First-principles data

Within r2SCAN+rVV10 with HSE06 band edges, Cu2GeTe3 (010) (Imm2)/SrSiO3 (100) (C2/c), coincidence cell 2 (remark: this method failed a lab check: a barrier's change between two metals on one substrate) is found to have an n-SBH of 3.14 eV and a p-SBH of 3.32 eV.
ZrGe2 (010) (Cmcm)/SrMoO4 (001) (I4_1/a) was studied in r2SCAN+rVV10 with HSE06 band edges (remark: this method failed a lab check: a barrier's change between two metals on one substrate), where its n-SBH equals 0.505 eV and its p-SBH equals 4.68 eV.
V3Sb (111) (Pm-3n)/HfS2 (0001) (P-3m1) was studied in r2SCAN+rVV10 with HSE06 band edges (remark: this method failed a lab check: a barrier's change between two metals on one substrate), where its n-SBH equals 0.296 eV and its p-SBH equals 1.55 eV.
Within r2SCAN+rVV10 with HSE06 band edges, Pd (111) on top of spinel-type MgAl2O4 (001) is found to have an n-SBH of 3.94 eV.
Within r2SCAN+rVV10 with HSE06 band edges, Rh (001) on top of K2NiF4-type Sr2TiO4 (001) is found to have an n-SBH of 0.848 eV.
Within r2SCAN+rVV10 with HSE06 band edges, Ag (110) (Fm-3m)/ZrMo2O8 (001) (C2/c) (remark: this method failed a lab check: a barrier's change between two metals on one substrate) is found to have an n-SBH of 0.487 eV and a p-SBH of 3.84 eV.
W2C (010) (Pbcn)/GaN (110) (F-43m) was studied in r2SCAN+rVV10 with HSE06 band edges (remark: this method failed a lab check: a barrier's change between two metals on one substrate), where its n-SBH equals 0.66 eV and its p-SBH equals 2.35 eV.
Ag (111) (Fm-3m)/CaSnF6 (01-12) (R-3) was studied in r2SCAN+rVV10 with HSE06 band edges (remark: this method failed a lab check: a barrier's change between two metals on one substrate), where its n-SBH equals 0.943 eV and its p-SBH equals 7.03 eV.
the ML WSe2/HfTe2 interface was studied in r2SCAN+rVV10 with HSE06 band edges (remark: this method failed a lab check: a barrier's change between two contacts, against spectra), where its n-SBH equals 1.336 eV and its p-SBH equals 0.413 eV.
Within r2SCAN with HSE06 band edges, YGa on ZnO(10-10) (remark: this method failed its lab check) is found to have an n-SBH of -0.35 eV and a p-SBH of 2.85 eV.
P63/mmc PtSb(10-11) on P21/c Ba3P14(010) was studied in r2SCAN+rVV10 with HSE06 band edges (remark: this method failed a lab check: a barrier's change between two metals on one substrate), where its n-SBH equals 0.99 eV and its p-SBH equals 1.45 eV.
a ZrOs2 contact on 4H-SiC (0001) was studied in r2SCAN with HSE06 band edges (remark: this method failed its lab check), where its n-SBH equals 1.06 eV and its p-SBH equals 2.08 eV.
Within r2SCAN+rVV10 with HSE06 band edges, YSi (010) (Cmcm)/ZnGeO3 (0001) (R-3) (remark: this method failed a lab check: a barrier's change between two metals on one substrate) is found to have an n-SBH of -0.22 eV and a p-SBH of 4.68 eV.
Within r2SCAN+rVV10 with HSE06 band edges, CoSi (100) (P2_13)/FeGa3 (001) (P4_2/mnm) (remark: this method failed a lab check: a barrier's change between two metals on one substrate) is found to have an n-SBH of 0.29 eV and a p-SBH of 0.63 eV.
a Pd2Si contact on GaSb (001) was studied in r2SCAN with HSE06 band edges (remark: this method failed a lab check: a barrier's change between two contacts on one III–V crystal; this method failed a lab check: a barrier's change between two nitrides or other such compounds on Si or Ge), where its n-SBH equals 0.354 eV and its p-SBH equals 0.183 eV.
Within r2SCAN with HSE06 band edges, a Sc5Si3 contact on AlGaAs2 (001) (remark: this method failed its lab check) is found to have an n-SBH of 0.40 eV and a p-SBH of 1.34 eV.
an Er5Si3 contact on α-Ga2O3 (0001) was studied in r2SCAN with HSE06 band edges (remark: this method failed its lab check; 4f levels left out), where its n-SBH equals -0.04 eV and its p-SBH equals 4.66 eV.
Cu (100) (Fm-3m)/InGaP2 (001) (P-4m2) [zincblende (100)] was studied in r2SCAN+rVV10 with HSE06 band edges (remark: this method failed a lab check: a barrier's change between two metals on one substrate), where its n-SBH equals 1.05 eV and its p-SBH equals 0.73 eV.
Within r2SCAN+rVV10 with HSE06 band edges, MnPt (110) (P4/mmm)/Y2S3 (10-1) (P2_1/m) (remark: this method failed a lab check: a barrier's change between two metals on one substrate) is found to have an n-SBH of 0.71 eV and a p-SBH of 1.63 eV.
HfN (100) (Fm-3m)/GeAsSe (001) (Pnna) was studied in r2SCAN+rVV10 with HSE06 band edges (remark: this method failed a lab check: a barrier's change between two metals on one substrate), where its n-SBH equals 0.92 eV and its p-SBH equals 1.36 eV.
Within DFT (r2SCAN), Bi substituting for Si at the PtSi(001)/Si(001) interface (0.84×10¹⁴ atoms/cm²) (remark: the Fermi level reaches a band edge; an idealized interface; this method failed its lab check) is found to have an electron barrier height of 0.58 eV and a barrier height for hole injection from the contact of 0.20 eV.
Within r2SCAN+rVV10 with HSE06 band edges, W2C (111) (Pbcn)/HfO2 (111) (P2_1/c) (remark: this method failed a lab check: a barrier's change between two metals on one substrate) is found to have an n-SBH of 1.34 eV and a p-SBH of 4.32 eV.
Within r2SCAN+rVV10 with HSE06 band edges, TaO2 (100) (P4_2/mnm)/WSe2 (0001) (P6_3/mmc) (remark: this method failed a lab check: a barrier's change between two metals on one substrate) is found to have an n-SBH of 0.494 eV and a p-SBH of 0.921 eV.
Within r2SCAN with HSE06 band edges, a Zn contact on GaSb (110) (remark: this method failed a lab check: a barrier's change between two contacts on one III–V crystal; this method failed a lab check: a barrier's change between two nitrides or other such compounds on Si or Ge) is found to have an n-SBH of 0.456 eV and a p-SBH of 0.0810 eV.
ZrIr3 on 4H-SiC(0001) was studied in r2SCAN with HSE06 band edges (remark: this method failed its lab check), where its n-SBH equals 1.15 eV and its p-SBH equals 1.98 eV.
Pm-3m Ni3Ge(110) on Ia-3 In2O3(110) was studied in r2SCAN+rVV10 with HSE06 band edges (remark: this method failed a lab check: a barrier's change between two metals on one substrate), where its n-SBH equals -0.103 eV and its p-SBH equals 2.71 eV.
O interstitial at the PtSi(110)/Si0.5Ge0.5(111) interface (1.25×10¹⁴ atoms/cm²) was studied in hybrid DFT (HSE06) (remark: another sort of site lies lower; the Fermi level reaches a band edge; an idealized interface; the same calculation in r2SCAN failed its lab check), where its electron barrier height equals 0.87 eV and its barrier height for hole injection from the contact equals 0.05 eV.
P63/mmc Mg(0001) on P63/mmc MoSe2(0001) was studied in r2SCAN+rVV10 with HSE06 band edges (remark: this method failed a lab check: a barrier's change between two metals on one substrate), where its n-SBH equals 0.508 eV and its p-SBH equals 0.893 eV.
Within r2SCAN+rVV10 with HSE06 band edges, CuTe (001) (Pmmn)/KLaTe2 (0001) (R-3m) (remark: this method failed a lab check: a barrier's change between two metals on one substrate) is found to have an n-SBH of 2.04 eV and a p-SBH of -0.08 eV.
HoTe (100) (Fm-3m)/GeTe (11-20) (R3m) was studied in r2SCAN+rVV10 with HSE06 band edges (remark: this method failed a lab check: a barrier's change between two metals on one substrate; 4f levels left out), where its n-SBH equals 0.435 eV.
TiSi2 (010) (Cmcm)/CaAgP (10-10) (P-62m) was studied in r2SCAN+rVV10 with HSE06 band edges (remark: this method failed a lab check: a barrier's change between two metals on one substrate), where its n-SBH equals 0.07 eV and its p-SBH equals 0.07 eV.
Within r2SCAN+rVV10 with HSE06 band edges, NiB (010) (Cmcm)/B2O3 (01-11) (P3_121) (remark: this method failed a lab check: a barrier's change between two metals on one substrate) is found to have an n-SBH of 3.33 eV and a p-SBH of 5.19 eV.